Crystal & Space group & System & Method & Remark & Result \\
\hline
nickel(II) tetrachloroaluminate (NiAl$_{2}$Cl$_{8}$) & C2/c & - & r2SCAN+U+rVV10 & - & C11 28.9 GPa; C12 10.1 GPa; C13 12.2 GPa; C22 14.4 GPa; C23 6.1 GPa; C33 30.1 GPa \\
rutile TiO2 & P42/mnm & H on O's site, in the growth that favours it most & r2SCAN with HSE06 band edges & further charges may be stable & formation energy E$_{f}$ of the defect with charge +1 for a Fermi level at the top of the valence band -1.50 eV; formation energy E$_{f}$ of the defect with charge 0 for a Fermi level at the top of the valence band 1.70 eV \\
Zn$_{2}$SnGeP$_{4}$ & I-4 & hole carriers & HSE06 + spin-orbit coupling & - & Seebeck coefficient S at T = 300 K and doping concentration 1e+18 cm⁻³ 510 μV K⁻¹; Seebeck coefficient S at T = 300 K and doping concentration 1e+19 cm⁻³ 315 μV K⁻¹; Seebeck coefficient S at T = 300 K and doping concentration 1e+20 cm⁻³ 146 μV K⁻¹; Seebeck coefficient S at T = 300 K and doping concentration 1e+21 cm⁻³ 42 μV K⁻¹ \\
orthorhombic Sm$_{2}$TiO$_{5}$ & - & - & r²SCAN & - & c$_{V}$(298 K) 0.363 kJ/(kg K) \\
Cs$_{8}$Sb$_{2}$Po & Immm & - & r2SCAN+rVV10 & - & volume 50.5 Å^3/atom \\
Mg$_{3}$ZnO$_{4}$ & P4/mmm & aluminum substituting for magnesium (AlMg), Wyckoff position 1a at (0, 0, 0), chemical potentials most favourable to the defect & r2SCAN with HSE06 band edges & - & formation energy E$_{f}$ of the defect with charge +1 for a Fermi level at the top of the valence band -2.07 eV; formation energy E$_{f}$ of the defect with charge 0 for a Fermi level at the top of the valence band 2.42 eV \\
Fe$_{8}$Si & I4/mmm & - & r²SCAN & elastically unstable & crystallographic density D$_{x}$ 7.47 g/cm³ \\
HgCdSe$_{2}$ & Pmn2$_{1}$ & n-type conduction & HSE06 + spin-orbit coupling & - & peak τ-scaled power factor σS²/τ at 300 K 0.91 ×10¹⁰ W/(m K² s); peak τ-scaled power factor σS²/τ at 600 K 2.6 ×10¹⁰ W/(m K² s); peak τ-scaled power factor σS²/τ at 900 K 4.7 ×10¹⁰ W/(m K² s) \\
Sc$_{3}$SnO & P4/mbm & - & r²SCAN & - & incompressibility 103 GPa \\
Ir2SnSi2 & I4/mmm & - & r²SCAN & - & real part of the dielectric constant at a wavelength of 633 nm -3.9; imaginary permittivity ε″ at 633 nm 16 \\
Pd$_{3}$Te$_{2}$ & Cmcm & dilute Rh dopant & r²SCAN & it replaces Pd; with a chemical potential of -0.27 eV for the replaced atom & solution enthalpy referenced to the pure solute element -0.11 eV \\
Sc$_{3}$Zn$_{2}$Sn & P4/mmm & - & GGA-PBEsol & - & lowest ω$_{opt}$(Γ) (< 0 if imaginary) 80.97 cm-1; phonon-induced electrical resistivity parallel to the basal plane at 300 K 27.59 uOhm cm; ρ$_{ph}$(300 K) along c 70.77 uOhm cm; electron-phonon coupling constant λ 0.172; electron mean free path λ (300 K) 7.088 nm \\
Na$_{2}$HP$_{3}$O$_{9}$ & P-1 & - & r²SCAN & - & average partial charge on sodium by Bader partitioning 0.90 e; average partial charge on hydrogen by Bader partitioning 0.68 e; average partial charge on phosphorus by Bader partitioning 3.87 e; average partial charge on oxygen by Bader partitioning -1.56 e \\
R-3m RbLuO2(10-14) on P-3m1 Ho2O2Se(0001) & - & - & r2SCAN+rVV10 & - & work per unit area to separate the interface into two free surfaces 0.992 J m-2; shortest distance across the interface 2.27 angstrom; interface dipole potential step ΔV -2.22 eV \\
Ca$_{6}$MgAu$_{2}$ & Immm & - & r²SCAN & - & density of states at the Fermi level with spin-orbit coupling 0.79 per eV per atom \\
C$_{36}$H$_{20}$F$_{4}$N$_{10}$O$_{8}$ & P-1 & - & r2SCAN+rVV10 & - & nearest-neighbour bond length d(C–H) 1.08 angstrom; nearest-neighbour bond length d(C–N) 1.17 angstrom; nearest-neighbour bond length d(O–N) 1.22 angstrom; nearest-neighbour bond length d(C–F) 1.34 angstrom; shortest C–C bond length 1.38 angstrom \\
GaAl$_{3}$N$_{4}$ & Cm & - & r²SCAN & - & shear modulus G 127 GPa; tensile modulus 317 GPa; ν 0.25; crystallographic density D$_{x}$ 4.03 g/cm³; bulk modulus (K) 207 GPa; A^U 0.06 \\
Fe$_{2}$AlSi & Pm-3m & neutral iron on the aluminum site (FeAl) (8-fold site), 32-atom supercell, elemental reference states & GGA-PBEsol & - & formation energy E$_{f}$ 0.57 eV \\
Nb$_{4}$Rh & I4/m & - & SevenNet-l3i5 (machine-learned potential) & - & lowest ω$_{opt}$(Γ) (< 0 if imaginary) 105.5 cm-1 \\
TiGeO4 & I-4 & +0.75% biaxial strain in the (001) plane & DD-RSH-CAM & - & calculated smallest direct gap 9.419 eV \\
glassy SnO$_{2}$ & - & molybdenum substituting for tin (MoSn), site-averaged, E$_{F}$ at VBM, chemical potentials referenced to bcc Mo and gray Sn & r²SCAN & the same calculation in HSE06 failed its lab check; a learned potential made the glass; only 1 of 6 sites gave a value & defect formation energy E$_{f}$ in the -1 charge state 2.07 eV \\
Zn$_{3}$GaAlSe$_{6}$ & R3 & nitrogen substituting for selenium (NSe), 9b site (0.0, 0.34, 0.13), under growth conditions most favorable to the defect & r2SCAN with HSE06 band edges & further charges may be stable & defect formation energy at mid-gap 2.27 eV \\
AgMg4(AsO4)3 & I-42d & - & r²SCAN & - & conduction-band density-of-states effective mass 0.40 mₑ; effective DOS N$_{c}$ (T = 300 K) 6.2e+18 cm^-3; energy separation between the two lowest conduction bands 1.52 eV; effective mass of holes 9.6 mₑ; valence-band density-of-states effective mass 13 mₑ; N$_{v}$ at 300 K 1.2e+21 cm^-3 \\
Ag$_{3}$Ga$_{2}$ & P-3m1 & - & WC & - & DOS within ~0.2 eV of E$_{F}$ 0.256 states/eV per atom \\
half-Heusler ScPtSb & F-43m & platinum vacancy (VPt) & r2SCAN with HSE06 band edges & further charges may be stable & acceptor ionization energy (0/−) 0.69 eV; E$_{c}$ − ε(0/−) 0.25 eV \\
CdAl2SnSb4 & I-4 & - & HSE06 & - & calculated band gap 0.72 eV \\
Pd2HfS6 & R-3m & - & r2SCAN+rVV10 & - & crystallographic density D$_{x}$ 5.40 g/cm³; E$_{hull}$ (compound itself excluded from the hull) 83 meV per atom; cohesive energy of the solid 4.54 eV/atom \\
FeB-type hafnium monosilicide & - & dilute As dopant & r²SCAN & it replaces Si; with a chemical potential of -0.93 eV for the replaced atom & solution enthalpy referenced to the pure solute element -0.48 eV \\
Sr$_{4}$MnFe$_{3}$O$_{12}$ & Im-3m & - & r2SCAN+U & - & unscreened plasma energy of the conduction electrons 2.76 eV; solar absorptance at zero transmittance 66 %; luminous transmittance of a 10 nm thick film 65 %; average interband ε₂ between 800 and 2500 nm 7.5 \\
Ca$_{2}$Rh$_{2}$Ag & Immm & - & GGA-PBEsol & - & lowest ω$_{opt}$(Γ) (< 0 if imaginary) 76.44 cm-1 \\
RbCr5Se8 & C2/m & - & r²SCAN & - & EFG V$_{zz}$ (Rb) 4.73 ×10²¹ V/m²; η$_{Q}$(Rb) 0.68; magnitude of the Rb quadrupole coupling constant 15.3 MHz; highest Rb NQR frequency 8.20 MHz \\
Y$_{2}$Co$_{2}$Ni$_{15}$ & R-3m & - & r2SCAN + spin-orbit coupling & - & m$_{L}$(Co) with spins along the c direction 0.075 Bohr magnetons; Co orbital moment for magnetization along the a axis 0.078 Bohr magnetons \\